| Crystal | Space group | Functional | Result |
|---|---|---|---|
| Ra$_{2}$YNbO$_{6}$ | Fm$\bar{3}$m | r2SCAN | highest-frequency O NQR line 0.079 MHz |
| Cs$_{2}$AgErCl$_{6}$ | Fm$\bar{3}$m | r2SCAN+rVV10 | highest-frequency Cl NQR line 5.70 MHz |